Computed values

r²SCAN gives Zr4Ti3Co2 (C2/m, monoclinic) a width of hyperbolic range of 0.00 eV and a mean interband ε2 from 800 to 2500 nm of 48.